First-principles data

NaCO3 in P2_1/c, monoclinic was studied in DFT-r2SCAN, where its volume equals 12.6 Å³/atom.
the tantalum tungsten molybdenum phosphide TaW2Mo3P2 in C2, monoclinic (treated as non-magnetic) was studied in DFT-r2SCAN, where its volume equals 14.8 Å³/atom.